| Crystal | Space group | Method | Remark | Result |
|---|---|---|---|---|
| SrLa5Sn3 | P63/mcm | r²SCAN | - | unit-cell volume (Z = 2) 592.6 Å³; volume per atom 32.92 Å³ |
| tetragonal FeCuS | P4/nmm | DFT-LDA | - | unit-cell volume 73.06 Å³; number of formula units Z 2 |
| monoclinic Co2Pt2Ni3 | C2/m | MACE-MPA-0 (machine-learned potential) | - | unit-cell volume (Z = 2) 178.0 Å³ |
| orthorhombic Na2HgPb | Cmcm | r²SCAN | - | unit-cell volume 460.5 Å³; number of formula units Z 4 |
| orthorhombic Cu3VTe2S2 | Cmm2 | r2SCAN+rVV10 | - | unit-cell volume (16 atoms) 350.4 Å³ |
| rhombohedral MoPd4 | R-3m | EAM (force field) | - | unit-cell volume (hexagonal axes) 229.2 Å³; number of formula units Z 3; volume per atom 15.28 Å³ |
| rhombohedral K3AgC4N4 | R3c | r²SCAN | - | unit-cell volume (hexagonal axes, 72 atoms) 1464 Å³; volume per atom 20.33 Å³ |
| Al2Te5 | P-1 | PET-OMAD-S+D3(BJ) (machine-learned potential) | - | unit-cell volume (Z = 1) 200.3 Å³; volume per atom 28.62 Å³ |
| monoclinic ZrSeTe | Cm | r2SCAN+D3(BJ) | - | unit-cell volume (24 atoms) 684.7 Å³; volume per atom 28.53 Å³ |
| CaPdCuGe2 | I-4m2 | SevenNet-0 (machine-learned potential) | - | unit-cell volume 184.9 Å³; number of atoms in the cell 10; volume per atom 18.49 Å³ |
| trigonal Sr2TeI2 | P-3m1 | PET-OMat-S+D3(BJ) (machine-learned potential) | - | unit-cell volume (Z = 1) 205.8 Å³; volume per atom 41.16 Å³ |
| rhombohedral GaB4As5 | R3m | rev-vdW-DF2 | - | unit-cell volume (hexagonal axes, Z = 3) 466.0 Å³ |
| BaAg2SnSe4 | Ama2 | r2SCAN+rVV10 | - | unit-cell volume (Z = 4) 914.9 Å³ |
| tetragonal InBN2 | P-4m2 | DFT-LDA | - | unit-cell volume (4 atoms) 38.46 Å³; volume per atom 9.616 Å³ |
| Cs2KHTe2O8 | C2/m | MACE-MPA-0 (machine-learned potential) | - | unit-cell volume 595.3 Å³; number of atoms in the cell 28; volume per atom 21.26 Å³ |
| trigonal WMoCuAl9 | P312 | r2SCAN+SOC | - | unit-cell volume 178.3 Å³; number of formula units Z 1 |
| tetragonal PrSbTe | P4/nmm | MACE-MPA-0 (machine-learned potential) | - | unit-cell volume 184.3 Å³; number of formula units Z 2 |
| orthorhombic S | Cmme | rVV10 | doubtful: it relaxed to a cell whose proportions differ from the given one's by over 8% | unit-cell volume 195.0 Å³; number of atoms in the cell 8 |
| hexagonal CeRhIn | P-62m | r²SCAN | - | unit-cell volume (9 atoms) 200.8 Å³; volume per atom 22.31 Å³ |
| orthorhombic Bi5Ta3O15 | Pnc2 | r2SCAN+rVV10 | - | unit-cell volume 644.9 Å³; number of formula units Z 2; volume per atom 14.02 Å³ |
| Pd12ZnBi3 | P4/mmm | r²SCAN | - | unit-cell volume (Z = 1) 265.3 Å³; volume per atom 16.58 Å³ |
| tetragonal Zr3SiO8 | I-42m | vdW-DF2 | - | unit-cell volume 275.4 Å³; number of formula units Z 2 |
| Sr6LiMgIn4 | C2/m | MACE-MPA-0 (machine-learned potential) | - | unit-cell volume (24 atoms) 834.3 Å³ |
| Co3O2(TeO3) | P-1 | r2SCAN+U+rVV10 | - | unit-cell volume 831.6 Å³; number of formula units Z 8 |